Simulation summary

Task: estimate the rev-vdW-DF2 result for Nb4Pb4C5Ge3 in P3m1.
Answer: unit cell volume (16 atoms) 317.0 Å³ and volume per atom 19.81 Å³

Task: estimate the HSE12+SOC result for Sc2Si in P6_3/mmc.
Answer: unit cell volume (6 atoms) 113.5 Å³ and volume per atom 18.92 Å³